DFT results

formula & space group & theory & result \\
\hline
MgRh4In3 & I4/mmm, No. 139 & r2SCAN & Im ε_inter at ħω = 3 eV 11; Im ε_inter at ħω = 5 eV 8.2 \\
Y2NiPd & P21/m, No. 11 & r2SCAN & Im ε_inter at ħω = 0.5 eV 29; Im ε_inter at ħω = 0.75 eV 34; Im ε_inter at ħω = 1 eV 25; Im ε_inter at ħω = 1.25 eV 28; Im ε_inter at ħω = 1.5 eV 24; Im ε_inter at ħω = 2 eV 17 \\
ZnIn5S8 & F-43m, No. 216 & r2SCAN & Im ε_inter at ħω = 0.5 eV 5.9; Im ε_inter at ħω = 0.75 eV 0.23; Im ε_inter at ħω = 1 eV 0.23; Im ε_inter at ħω = 1.25 eV 0.00; Im ε_inter at ħω = 1.5 eV 0.00; Im ε_inter at ħω = 2 eV 0.19 \\
MgTi5N6 & C2/m, No. 12 & r2SCAN & Im ε_inter at ħω = 0.5 eV 31; Im ε_inter at ħω = 0.75 eV 51; Im ε_inter at ħω = 1 eV 29; Im ε_inter at ħω = 1.25 eV 11; Im ε_inter at ħω = 1.5 eV 5.2; Im ε_inter at ħω = 2 eV 2.2 \\
ThCr2Si2-type PrNi2As2 & I4/mmm, No. 139 & r2SCAN & Im ε_inter at ħω = 3 eV 9.9; Im ε_inter at ħω = 5 eV 9.7 \\
La3Pt4Sn4 & Immm & r2SCAN & Im ε_inter at ħω = 3 eV 12; Im ε_inter at ħω = 5 eV 9.2 \\
PdPtBi2 & P-3m1 & r2SCAN & Im ε_inter at ħω = 0.5 eV 60; Im ε_inter at ħω = 0.75 eV 49; Im ε_inter at ħω = 1 eV 41; Im ε_inter at ħω = 1.25 eV 30; Im ε_inter at ħω = 1.5 eV 30; Im ε_inter at ħω = 2 eV 16 \\
ZnSiP & Cm, No. 8 & r²SCAN+rVV10 & Im ε_inter at ħω = 0.5 eV 0.30; Im ε_inter at ħω = 0.75 eV 0.84; Im ε_inter at ħω = 1 eV 0.86; Im ε_inter at ħω = 1.25 eV 0.75; Im ε_inter at ħω = 1.5 eV 0.90; Im ε_inter at ħω = 2 eV 2.3 \\
Sc3Mo4 & I4/mmm & r2SCAN & Im ε_inter at ħω = 3 eV 21; Im ε_inter at ħω = 5 eV 12 \\
SrMg9Ag3 & C2/m, No. 12 & r2SCAN & Im ε_inter at ħω = 0.5 eV 131; Im ε_inter at ħω = 0.75 eV 65; Im ε_inter at ħω = 1 eV 36; Im ε_inter at ħω = 1.25 eV 23; Im ε_inter at ħω = 1.5 eV 16; Im ε_inter at ħω = 2 eV 12 \\
YMgSc4Se8 & R3m & r²SCAN+rVV10 & Im ε_inter at ħω = 3 eV 6.1; Im ε_inter at ħω = 5 eV 7.8 \\
AuGeTe & P1, No. 1 & r²SCAN+rVV10 & Im ε_inter at ħω = 0.5 eV 7.8; Im ε_inter at ħω = 0.75 eV 12; Im ε_inter at ħω = 1 eV 13; Im ε_inter at ħω = 1.25 eV 16; Im ε_inter at ħω = 1.5 eV 19; Im ε_inter at ħω = 2 eV 21 \\
SrAu10Zn2 & Fmmm, No. 69 & r2SCAN & Im ε_inter at ħω = 0.5 eV 93; Im ε_inter at ħω = 0.75 eV 64; Im ε_inter at ħω = 1 eV 49; Im ε_inter at ħω = 1.25 eV 39; Im ε_inter at ħω = 1.5 eV 28; Im ε_inter at ħω = 2 eV 12 \\
Ca3PdGa3 & C2/m, No. 12 & r2SCAN & Im ε_inter at ħω = 3 eV 5.5; Im ε_inter at ħω = 5 eV 5.6 \\
LaPd2In2 & I4/mmm, No. 139 & r2SCAN & Im ε_inter at ħω = 0.5 eV 81; Im ε_inter at ħω = 0.75 eV 43; Im ε_inter at ħω = 1 eV 25; Im ε_inter at ħω = 1.25 eV 20; Im ε_inter at ħω = 1.5 eV 13; Im ε_inter at ħω = 2 eV 9.5 \\
Th2CuSi3 & P-6m2, No. 187 & r2SCAN & Im ε_inter at ħω = 0.5 eV 47; Im ε_inter at ħω = 0.75 eV 36; Im ε_inter at ħω = 1 eV 35; Im ε_inter at ħω = 1.25 eV 36; Im ε_inter at ħω = 1.5 eV 26; Im ε_inter at ħω = 2 eV 25 \\